Simulation summary

With PBE, we obtain for 2H-AlCuO2 a volume of the unit cell of 82.10 Å³ and a number of atoms in the cell of 8. With r²SCAN, we obtain for BaCoH6Na (P4/nmm) a volume of the unit cell of 215.8 Å³ and a number of formula units Z of 2. With r²SCAN, we obtain for CdO3Zn2 (Immm) a volume of the unit cell of 150.1 Å³, a number of atoms in the cell of 12 and a volume per atom of 12.51 Å³. With PBEsol, we obtain for CrGa2MgRh4 (P4/mmm) a volume of the unit cell (Z = 1) of 107.9 Å³ and a volume per atom of 13.49 Å³. Calculations on AlLuO3 (P6_3cm) with r²SCAN yield a volume of the unit cell of 335.4 Å³, a number of atoms in the cell of 30 and a volume per atom of 11.18 Å³. With PBE, we obtain for MgCu2-type BaPt2 a volume of the unit cell (Z = 8) of 519.6 Å³. Calculations on CdSSeZn (I2_12_12_1) with MACE-MPA-0 (machine-learned potential) yield a volume of the unit cell of 397.7 Å³, a number of formula units Z of 4 and a volume per atom of 24.86 Å³. Calculations on MgZn6O7 (R3m) with r²SCAN yield a volume of the unit cell (hexagonal axes, 42 atoms) of 495.6 Å³.